Calculated properties

According to optB88-vdW, USi3 (Pm-3m) has a volume of the unit cell of 66.84 Å³ and a number of atoms in the cell of 4.
At the r2SCAN level, NbIrSi (F-43m) shows a cell volume (Z = 4) of 207.4 Å³ and a volume per atom of 17.29 Å³.